Computed values

Q: What does r²SCAN+rVV10 with HSE06 band edges give for Pm-3m SmRh(110) on Fm-3m SrO(100) (remark: this method failed a lab check: a barrier's change between two metals on one substrate; 4f levels left out)?
A: The p-SBH is 3.72 eV.